r2SCAN+rVV10 gives LiAsTeO$_6$(0001) in P-31c a surface semi-local DFT electron affinity (EA) of 4.36 eV and a surface ionization potential (semilocal DFT) of 7.83 eV.